Calculated properties

Sr3IrO6 (R-3) | DFT-r2SCAN (remark: without LO-TO splitting) | highest zone-center phonon frequency 703 cm⁻¹
K₂TeCl₄Br₂ (I4/mmm) | DFT-PBEsol (remark: without LO-TO splitting) | highest zone-center phonon frequency 276 cm⁻¹